DFT results

Pd8Si (I4/mmm) was studied in SOGGA, where its cell volume (Z = 2) equals 252.7 Å³.

Within SevenNet-l3i5 (machine-learned potential), Sr2Ir2GaGe (P4mm) (remark: doubtful: it relaxed to a cell whose proportions differ from the given one's by over 8%) is found to have a unit cell volume (Z = 1) of 153.2 Å³.